| Crystal | Space group | Theory | Maximum ρλ over the transport axes [×10⁻¹⁶ Ω m²] |
|---|---|---|---|
| Mg3Pd7Si4 | C2/m | DFT-r2SCAN | 19.2 |